First-principles data

optB88-vdW run on tetragonal Sc4Mn4PbSi3 (space group I4mm), collinear AFM, moments changing sign from one (101) plane to the next (remark: doubtful: it includes the strain energy of another functional's geometry) finished: energy difference ΔE with respect to the ferromagnetically initialised state = -5.66 meV per Mn atom